DFT results

1. rubidium barium uranium oxide (Rb4BaU3O12) in Im-3m: r2SCAN unit cell volume 701.2 Å³, number of formula units Z 2